When tetragonal AgSbSn (space group I4mm) is calculated with PBEsol, the ρλ along the c-axis is 13.49 10⁻¹⁶ Ω m².
When rhombohedral InCu3O2 (space group R-3m) (at 5 GPa) is calculated with PBEsol, the ρλ along the c-axis is 96.75 10⁻¹⁶ Ω m².
When YTaGe (space group P4/nmm) (on the lattice of YZrGe) is calculated with r²SCAN, the ρλ along the c-axis is 35.95 10⁻¹⁶ Ω m².
We ran r²SCAN on hexagonal HfCuZn4 (space group P6/mmm) (on the lattice of HfPdZn4) and found that its ρλ along the c-axis is 8.034 10⁻¹⁶ Ω m².